Calculated properties

- FeLaO3 (R-3c), AFM ↑↓↑↓: r2SCAN (remark: doubtful) energy referenced to the calculation started from parallel spins -318.6 meV per Fe atom